[PBEsol+DMFT] CsVAs2Se7 (C2), on the lattice of CsVAs2S7: electronic heat capacity coefficient γ = 14.84 mJ/(mol K²)